DFT results

Q: What does r2SCAN meta-GGA give for La2ThS5 (#62) (300 K)?
A: The lattice thermal conductivity κL in the a direction is 2.1 W m-1 K-1, the κ_lat (b axis) is 2.8 W m-1 K-1 and the phonon thermal conductivity parallel to c is 2.4 W m-1 K-1.